Computed values

| formula | symmetry | method | remark | result |
|---|---|---|---|---|
| spinel Cr<sub>2</sub>ZnS<sub>4</sub> | #227 | r²SCAN | - | net moment per formula unit 6.00 μB |
| CeRb<sub>2</sub>Br<sub>6</sub> | #225 | r2SCAN+rVV10 | - | magnetic moment 0.00 μB per formula unit |
| Mn<sub>2</sub>In<sub>2</sub>N<sub>3</sub>Cl<sub>3</sub> | #187 | r²SCAN | another spin order may be lower | total spin moment per formula unit 7.03 μB |
| VRb<sub>2</sub>Cl<sub>4</sub>Br<sub>2</sub> | #139 | HSE06 | - | net magnetic moment 1.00 μB per formula unit |
| CrAg<sub>3</sub>F<sub>7</sub> | #8 | r²SCAN | - | magnetic moment 2.00 μB per formula unit |
| Al<sub>4</sub>TiZr | #186 | r²SCAN | - | net magnetic moment 0.00 μB per formula unit |
| YB<sub>4</sub> | #127 | r²SCAN | - | magnetic moment 0.00 μB per formula unit |
| NbTi<sub>5</sub>O<sub>12</sub> | #12 | r²SCAN | - | net magnetic moment 0.94 μB per formula unit |
| GdPSeS<sub>3</sub> | #11 | r2SCAN+rVV10 | - | total spin moment 0.00 μB/formula unit |
| VCo2Be | Fm-3m | r²SCAN | - | total magnetic moment per formula unit 0.00 μB |
| V<sub>2</sub>ZnSr<sub>6</sub>O<sub>12</sub> | #12 | r²SCAN | - | total magnetic moment 0.00 μB/formula unit |
| ZnGdAsO | #129 | PBEsol+SOC | other calculations of this phase find no net moment | net magnetic moment 6.96 μB per formula unit |